Calculated properties

Task: estimate the DFT-HSE06 result for CsWH2Cl8 [P-1].
Answer: max. abs. magnetic moment per W atom (within atomic spheres) 0.59 Bohr magnetons